First-principles data

Within r²SCAN, MgHf2Cu2 [P4/mbm] is found to have a V_zz(Mg) of 1.23 ×10²¹ V/m², a quadrupole asymmetry parameter for magnesium of 0.00, an abs(C_Q) for Mg of 5.91 MHz, a highest Mg NQR frequency of 1.77 MHz, a V_zz(Hf) of 16.5 ×10²¹ V/m² and a quadrupole asymmetry parameter for hafnium of 0.32.
Sc5As2Se [P4/nmm] was studied in r²SCAN, where its D_calc equals 4.70 g/cm³, its energy relative to competing phases equals 24 meV atom⁻¹, its cohesive energy equals 4.83 eV per atom and its total DOS at the Fermi energy equals 0.58 per eV per atom.
Within r²SCAN, monoclinic Sr2AlGe [#11] is found to have a 3p orbital population per Al atom (occupied states) of 2.8, a band center ε_3p − E_F of occupied Al states of -1.41 eV, a 4s orbital population per Ge atom (occupied states) of 1.5, a band center ε_4s − E_F of occupied Ge states of -8.09 eV, a 4p orbital population per Ge atom (occupied states) of 3.7 and a band center ε_4p − E_F of occupied Ge states of -1.83 eV.
C20H42S2 [P-1] was studied in HSE, where its calculated direct band gap equals 5.86 eV and its calculated electronic band gap E_g with SOC included equals 5.65 eV.